Calculated properties

Q: What does r2SCAN+rVV10 give for brownmillerite Sr2In2O5 in Ima2?
A: The conventional cell volume (36 atoms) is 555.5 Å³.

Task: estimate the DFT-HSE06 result for Ti$_3$SnO$_8$ in No. 65.
Answer: unit cell volume 257.5 Å³, number of formula units Z 2 and volume per atom 10.73 Å³

Q: What does PET-OMat-S (machine-learned potential) give for CeIrAl$_4$Ge$_2$ in No. 123?
A: The cell volume is 150.7 Å³ and the number of atoms in the cell is 8.

Q: What does DFT-PBEsol give for Au$_2$Ag in No. 194?
A: The cell volume is 102.8 Å³, the number of formula units Z is 2 and the volume per atom is 17.13 Å³.

Q: What does DFT-r2SCAN give for In4GaBSb6 in C222?
A: The unit cell volume is 740.8 Å³, the number of atoms in the cell is 24 and the volume per atom is 30.87 Å³.

Q: What does r2SCAN+rVV10 give for K3VS4 in Cmc21?
A: The conventional cell volume is 873.0 Å³ and the number of formula units Z is 4.

Task: estimate the r2SCAN+rVV10 result for AlSeBr7 in Pc.
Answer: cell volume 602.1 Å³ and number of atoms in the cell 18

Task: estimate the rVV10 result for Ga$_2$Sc$_2$Se$_3$Te$_3$ in No. 10.
Answer: volume of the conventional unit cell 273.7 Å³ and number of formula units Z 1

Task: estimate the PET-OMAD-S (machine-learned potential) result for MgZr6Sn in P-6m2.
Answer: unit cell volume (8 atoms) 172.6 Å³ and volume per atom 21.57 Å³

Q: What does DFT-r2SCAN give for Rb$_2$LiIrF$_6$ in No. 225?
A: The cell volume V (40 atoms) is 560.4 Å³ and the volume per atom is 14.01 Å³.

Q: What does DFT-HSE06 give for rock-salt cadmium(II) sulfide?
A: The volume of the unit cell is 162.2 Å³ and the number of atoms in the cell is 8.

Q: What does DFT-PBEsol give for CaCl$_2$ (calcium dichloride) in No. 136?
A: The cell volume V (Z = 2) is 166.7 Å³.

Q: What does PET-OMAD-S (machine-learned potential) give for Hf3ZrPd2 in P4mm?
A: The volume of the unit cell is 114.2 Å³, the number of atoms in the cell is 6 and the volume per atom is 19.03 Å³.

Task: estimate the DFT-PBEsol result for orthorhombic germanium monoselenide.
Answer: conventional cell volume (8 atoms) 176.2 Å³

Q: What does DFT-HSE06 give for Pb$_3$SnSe$_4$ in No. 12?
A: The unit cell volume (Z = 2) is 461.7 Å³.

Q: What does SevenNet-l3i5 (machine-learned potential) give for Th2Al in I4/mcm?
A: The unit-cell volume (12 atoms) is 338.2 Å³.

Q: What does DFT-r2SCAN give for Nd5Si3C in P63/mcm?
A: The volume of the conventional unit cell is 453.8 Å³ and the number of atoms in the cell is 18.

Task: estimate the r2SCAN+D3(BJ) result for In5GaSe6 in Cm.
Answer: conventional cell volume 689.3 Å³, number of atoms in the cell 24 and volume per atom 28.72 Å³

Task: estimate the DFT-r2SCAN result for InMoO$_3$ in No. 161.
Answer: unit cell volume (hexagonal axes) 369.0 Å³, number of atoms in the cell 30 and volume per atom 12.30 Å³

Task: estimate the MEAM (force field) result for α-chromium metal.
Answer: volume of the unit cell 23.91 Å³ and number of atoms in the cell 2

Q: What does r2SCAN+rVV10 give for Ba$_2$N (dibarium nitride) in No. 164?
A: The conventional cell volume is 103.7 Å³ and the number of formula units Z is 1.

Q: What does r2SCAN+rVV10 give for Rb$_4$K$_2$SbAs in No. 187?
A: The cell volume is 341.3 Å³ and the number of formula units Z is 1.

Task: estimate the DFT-PBEsol result for BaMgAu in No. 189.
Answer: conventional cell volume 252.5 Å³ and number of atoms in the cell 9

Q: What does SG4 give for Ti$_{12}$ZnSn$_3$ in No. 229?
A: The unit cell volume (Z = 2) is 542.0 Å³ and the volume per atom is 16.94 Å³.

Task: estimate the DFT-r2SCAN result for V$_3$CN$_2$ in No. 12.
Answer: unit cell volume 209.3 Å³ and number of formula units Z 4

Task: estimate the MACE-MPA-0 (machine-learned potential) result for Al$_5$AsSb$_4$ in No. 44.
Answer: cell volume 569.1 Å³ and number of formula units Z 2

Q: What does TPSS give for SnCu in No. 63?
A: The unit cell volume (Z = 4) is 144.7 Å³ and the volume per atom is 18.09 Å³.

Task: estimate the r2SCAN+rVV10 result for Pd$_5$Te$_4$ in No. 14.
Answer: unit-cell volume 389.3 Å³ and number of formula units Z 2

Task: estimate the DFT-r2SCAN result for La$_3$Ag$_3$Al$_2$ in No. 11.
Answer: conventional cell volume 807.7 Å³, number of atoms in the cell 32 and volume per atom 25.24 Å³

Task: estimate the DFT-r2SCAN result for MgPb$_3$ in No. 187.
Answer: cell volume 115.5 Å³ and number of formula units Z 1

Task: estimate the DFT-r2SCAN result for YC3 in Cmcm.
Answer: cell volume 185.4 Å³ and number of atoms in the cell 16

Task: estimate the DFT-HSE06 result for BeGeAs$_2$ in No. 122.
Answer: volume of the conventional unit cell 315.5 Å³ and number of formula units Z 4